MACE-MPA-0 (machine-learned potential) run on CoAuAgIn (F-43m) (remark: not the ground state) finished: conventional cell volume (16 atoms) = 271.3 Å³
DFT (r2SCAN) run on Ta2CoRhSn2 (Pm) finished: cell volume V = 441.4 Å³, number of formula units Z = 4
DFT-PBEsol run on Ba2CuO2ClBr (I4mm) finished: cell volume (14 atoms) = 284.3 Å³, volume per atom = 20.31 Å³
PET-OMat-S (machine-learned potential) run on Ti2CN (Pmma) finished: cell volume V (8 atoms) = 79.13 Å³
GFN1-xTB (tight binding) run on CSi5 (Imm2) finished: cell volume V = 213.3 Å³, number of formula units Z = 2
DFT-PBE run on Sc5AlN6 (C2/m) finished: cell volume V (24 atoms) = 264.4 Å³, volume per atom = 11.02 Å³
DFT (r2SCAN) run on Ge3Sn4 (R3c) finished: unit cell volume (hexagonal axes) = 1079 Å³, number of formula units Z = 6
r²SCAN+rVV10 run on CsAgBr3 (I4/mmm) finished: cell volume = 622.0 Å³, number of atoms in the cell = 20
BEEF-vdW run on ordered Ga0.4Sc0.4Al0.2N (R3m) finished: volume of the conventional unit cell (hexagonal axes, 30 atoms) = 307.1 Å³, volume per atom = 10.24 Å³
DFT (r2SCAN) run on K3B2Ta3O12 (P-62m) finished: volume of the unit cell (20 atoms) = 263.0 Å³
DFT-PBEsol run on BaSrHf2O6 (P4/mmm) finished: conventional cell volume = 140.7 Å³, number of formula units Z = 1, volume per atom = 14.07 Å³
DFT (r2SCAN) run on Y2O2Se (P-3m1) finished: cell volume V (Z = 1) = 86.54 Å³, volume per atom = 17.31 Å³
SevenNet-l3i5+D3(BJ) (machine-learned potential) run on CsZnIrCl6 (P312) finished: conventional cell volume = 258.5 Å³, number of formula units Z = 1, volume per atom = 28.73 Å³
r²SCAN+rVV10 run on WC-type OsB finished: unit cell volume (2 atoms) = 20.52 Å³
hybrid DFT (HSE06) run on UBi (Fm-3m) finished: volume of the conventional unit cell (8 atoms) = 277.3 Å³, volume per atom = 34.66 Å³
r²SCAN+D4 run on ZrNCl (P-3m1) finished: unit cell volume (6 atoms) = 119.6 Å³
DFT (LDA) run on SrZn2P2 (P-3m1) finished: unit-cell volume = 97.20 Å³, number of atoms in the cell = 5
r²SCAN+SOC run on ZrTaAl (Imma) finished: cell volume V = 230.1 Å³, number of atoms in the cell = 12
DFT (r2SCAN) run on PaAs2 (P4/nmm) finished: unit cell volume (6 atoms) = 131.1 Å³, volume per atom = 21.85 Å³
DFT (r2SCAN) run on Fe2TaVO6 (R3) finished: volume of the unit cell (hexagonal axes, Z = 3) = 319.5 Å³
AM05 run on Mg2MoWSe8 (P2) finished: cell volume = 279.5 Å³, number of formula units Z = 1
HSE06+D3 run on La4H3FCl8 (Imm2) finished: unit cell volume (32 atoms) = 754.0 Å³
DFT (r2SCAN) run on 4Hb-TaS2 (P63/mmc) finished: conventional cell volume = 243.6 Å³, number of atoms in the cell = 12, volume per atom = 20.30 Å³
DFT-PBEsol run on ordered CuAl0.5Ga0.5Te2 (I-4) finished: volume of the unit cell = 429.9 Å³, number of atoms in the cell = 16
DFT (r2SCAN) run on sphalerite (ZnS) finished: volume of the conventional unit cell (8 atoms) = 156.3 Å³, volume per atom = 19.54 Å³
PET-OMat-S+D3(BJ) (machine-learned potential) run on HfPtSi (Pnma) finished: unit-cell volume = 188.5 Å³, number of atoms in the cell = 12, volume per atom = 15.71 Å³
r²SCAN+rVV10 run on MoH6 (Im-3m) finished: conventional cell volume = 93.90 Å³, number of formula units Z = 2
hybrid DFT (HSE06) run on CsKCd2SPo2 (Cm) finished: unit-cell volume = 531.0 Å³, number of atoms in the cell = 14, volume per atom = 37.93 Å³
DFT (r2SCAN) run on Zr3FeIr2 (Cmmm) finished: conventional cell volume (Z = 4) = 418.3 Å³
hybrid DFT (HSE06) run on Ga3AlNAs3 (P3m1) finished: unit cell volume (Z = 1) = 159.2 Å³
PET-OMat-S (machine-learned potential) run on GeWO5 (Amm2) finished: volume of the conventional unit cell (14 atoms) = 182.3 Å³
PET-OMat-S (machine-learned potential) run on Cd2Mn3Te5 (R3m) (remark: not the ground state) finished: unit cell volume (hexagonal axes) = 1015 Å³, number of formula units Z = 3